Computed values

| compound | space group | functional | result |
|---|---|---|---|
| CaNiMnGe$_2$ | No. 119 | LDA | DOS within ~0.2 eV of E$_F$ 0.645 states/eV per atom; DOS spin polarization near E$_F$ -29.39 % |
| Fe$_2$Ge | No. 194 | r²SCAN | DOS within ~0.2 eV of E$_F$ 0.683 states/eV per atom; DOS spin polarization near E$_F$ -59.41 %; largest local spin magnetic moment μ$_{spin}$ 2.756 Bohr magnetons |